First-principles data

Si-II
functional: SevenNet-0 (machine-learned potential)
unit cell volume: 61.28 Å³
number of atoms in the cell: 4